Calculations on Pd5Au5Al2 (C2/m) with DFT-r2SCAN yield an interband ε2 (0.5 eV) of 85, an interband ε2 (0.75 eV) of 36, an interband ε2 (1 eV) of 28, an interband ε2 (1.25 eV) of 21, an interband ε2 (1.5 eV) of 17 and an interband ε2 (2 eV) of 13.
Calculations on WMo(BO3)2 (R-3) (temperature: 300) with Boltzmann equation in r2SCAN+U yield a mean width of the phonons, as a share of their frequency, at 300 K by the Boltzmann equation in r2SCAN+U of 0.60 % and a share of the lattice thermal conductivity that is tunnelling between modes at 300 K by the Boltzmann equation in r2SCAN+U of 1.00 %.
Calculations on BaCaP2As2 (P-1) with DFT-r2SCAN yield a longitudinal speed of sound in a polycrystal of 4.303 km/s, a transverse speed of sound in a polycrystal of 2.389 km/s and an elastic Debye temperature of 270.2 K.
With DFT-PBEsol, we obtain for Cr2Co (Fd-3m) (-0.5% biaxial strain parallel to (111)) (remark: without LO-TO splitting) a top optical phonon of 353 cm-1.
Calculations on Hf2GaAl5 (Pbam) with DFT-r2SCAN yield a volume of 16.7 Å³/atom.
Calculations on Mg3CdI8 (R-3m) with r2SCAN+rVV10 yield a field gradient Vzz (Mg) of -0.05 ×10²¹ V/m², a field gradient's asymmetry (Mg) of 0.83, a quadrupole coupling size (Mg) of 0.242 MHz, a highest NQR line (Mg) of 0.066 MHz, a field gradient Vzz (Cd) of 0.102 ×10²¹ V/m² and a field gradient's asymmetry (Cd) of 0.00.
With PBE0, we obtain for AuSbS2 (Pm) a computed smallest direct gap of 2.195 eV.
Calculations on Zn vacancy in CaZnOS (P63mc) (in the growth that favours it most) with r2SCAN with HSE06 band edges yield a formation energy with Fermi level at valence band top (charge -2) of 5.86 eV.
With DFT-r2SCAN, we obtain for TiNi2Pd6 (C2/m) a net moment of 0.20 μB/atom.
Calculations on YNbIr2Sb2 (Pmn21) with r2SCAN shifted to the HSE06 gap yield a refractive index at 589 nm (along a) of 5.02, a refractive index at 589 nm (along b) of 5.07 and a refractive index at 589 nm (along c) of 5.13.
With DFT-r2SCAN, we obtain for the (0001) surface of GdAl3 (R-3m) (ending in Gd over 3 Al) a work function of 3.81 eV.
Calculations on BiCrF6 (R-3) with r2SCAN+U yield a bulk over shear modulus of 1.00, a longitudinal sound speed of 2.95 km/s, a transverse sound speed of 1.93 km/s, a mean sound speed of 2.11 km/s, a Debye temperature of 257 K and a minimum lattice thermal conductivity of 0.63 W/(m K).